[PET-OMat-S (machine-learned potential)] SnInPd (P6_3mc): conventional cell volume (6 atoms) = 138.9 Å³
[rev-vdW-DF2] L12-ordered Pd3Ni: conventional cell volume (Z = 1) = 55.94 Å³
[PBEsol] PbMgSSe (R3m): conventional cell volume (hexagonal axes) = 280.8 Å³, number of atoms in the cell = 12
[r²SCAN+SOC] GaScY2N (P4/mmm): volume of the unit cell (Z = 1) = 98.76 Å³, volume per atom = 19.75 Å³
[r2SCAN] Ag2ThAs2 (P-3m1): unit-cell volume (Z = 1) = 114.2 Å³
[PBEsol] HfZrTi2O8 (P-4m2): cell volume V = 152.0 Å³, number of formula units Z = 1
[r2SCAN] InAsTe3 (R3m): volume of the conventional unit cell (hexagonal axes) = 464.8 Å³, number of formula units Z = 3, volume per atom = 30.99 Å³
[r²SCAN+D3(BJ)] RbCd2AsSe (I-4m2): unit cell volume (10 atoms) = 332.7 Å³, volume per atom = 33.27 Å³